[DFT-r2SCAN] MgBe2S3 [Cc], evaluated at temperature T = 300 K: lattice thermal conductivity = 22 W/(m K), isotopically pure lattice thermal conductivity = 23 W/(m K), lattice thermal conductivity in 100 nm grains = 11 W/(m K), lattice thermal diffusivity = 11 mm²/s, isochoric heat capacity = 1.94 MJ/(m³ K), heat capacity weighted anharmonic linewidth percent of frequency = 0.65
[DFT-r2SCAN] MgGeAs2 [I-42d], at 300 K: lattice thermal conductivity (a) = 15 W/(m K), lattice thermal conductivity (b) = 15 W/(m K), lattice thermal conductivity (c) = 17 W/(m K)